[r2SCAN+rVV10] příbramite (CuSbSe2): volume of the conventional unit cell (16 atoms) = 376.0 Å³
[SCAN] α-MoB2 (P6/mmm): volume of the conventional unit cell = 26.13 Å³, number of atoms in the cell = 3
[PBEsol] RhTa (P4/nmm, no. 129): volume of the conventional unit cell (Z = 2) = 63.03 Å³
[HSE06] Al2B2CrNb3 (P3m1, no. 156): volume of the conventional unit cell = 112.9 Å³, number of atoms in the cell = 8
[SevenNet-l3i5 (machine-learned potential)] Mo2Ru3Ni (P-6m2): volume of the conventional unit cell (Z = 1) = 84.70 Å³
[PBEsol] HgIn2Sc (P4/mmm, no. 123): volume of the conventional unit cell = 85.20 Å³, number of atoms in the cell = 4, volume per atom = 21.30 Å³
[r2SCAN] CaCrLaMoO6 (Pc, no. 7): volume of the conventional unit cell = 237.4 Å³, number of formula units Z = 2
[PBEsol] BaSnF6 (R-3m): volume of the conventional unit cell (hexagonal axes) = 359.4 Å³, number of formula units Z = 3, volume per atom = 14.97 Å³
[PBEsol] AgLi15Mg9Pd11Sn12 (P3m1, no. 156): volume of the conventional unit cell = 791.5 Å³, number of atoms in the cell = 48
[SOGGA] PdPt3Se4 (C2/m, no. 12): volume of the conventional unit cell = 291.1 Å³, number of formula units Z = 2
[r2SCAN] Al2Mg3 (P4132, no. 213): volume of the conventional unit cell (20 atoms) = 391.2 Å³
[PBEsol] InP2Rb3 (Ibam, no. 72): volume of the conventional unit cell (Z = 4) = 808.3 Å³
[r2SCAN+rVV10] As6PSn4 (Cc, no. 9): volume of the conventional unit cell = 1154 Å³, number of formula units Z = 4
[PBEsol] BrCs2IO8 (I-4m2, no. 119): volume of the conventional unit cell = 506.3 Å³, number of formula units Z = 2
[PET-MAD-S 1.6 (machine-learned potential)] AlN3Sc2 (C2/m, no. 12): volume of the conventional unit cell = 247.8 Å³, number of formula units Z = 4
[r2SCAN] HfSi (Cmcm, no. 63): volume of the conventional unit cell (8 atoms) = 135.0 Å³
[PBEsol] CdO (P63/m, no. 176): volume of the conventional unit cell (Z = 6) = 236.3 Å³
[r2SCAN] O19Si10 (P1, no. 1): volume of the conventional unit cell (29 atoms) = 422.8 Å³
[r2SCAN+rVV10] ZrSeTe (P-3m1): volume of the conventional unit cell (6 atoms) = 170.3 Å³
[PBEsol] B2 AlRu (Pm-3m, no. 221): volume of the conventional unit cell = 26.35 Å³, number of formula units Z = 1
[SG4] ZrNbGa (P4/nmm): volume of the conventional unit cell (6 atoms) = 110.7 Å³
[r2SCAN] Pb9Si7 (Cm, no. 8): volume of the conventional unit cell = 996.1 Å³, number of formula units Z = 2, volume per atom = 31.13 Å³
[r2SCAN] GeSc4Te3 (Pm-3m, no. 221): volume of the conventional unit cell = 195.2 Å³, number of formula units Z = 1, volume per atom = 24.40 Å³
[MACE-MPA-0 (machine-learned potential)] Ge2La4SSe (P2/m, no. 10): volume of the conventional unit cell = 234.1 Å³, number of atoms in the cell = 8, volume per atom = 29.26 Å³